DFT results

We ran r²SCAN+U, by a search for non-collinear orders on FeScO3 [P63cm] and found that its total magnetic moment allowing for noncollinear order is 0.00 μB per formula unit.